First-principles data

At the r2SCAN meta-GGA level, a (210) slab of half-Heusler NbRhSn shows a surface energy per unit area of 2.11 J/m^2. According to r2SCAN meta-GGA, a (101̄7) slab of rhombohedral Ca₃Mg₂O₂N₂ (space group R3̄m) has a surface energy per unit area of 0.92 J/m^2. At the r2SCAN meta-GGA level, a (110) slab of tetragonal ordered Ba₀.₇₅Ca₀.₂₅ (space group P4/mmm) (6.8-Å-thick slab) shows a surface energy per unit area of 0.34 J/m^2. According to r2SCAN meta-GGA, a (100) slab of monoclinic BaPbSe₂ (space group P2₁/c) has a surface energy per unit area of 0.29 J/m^2.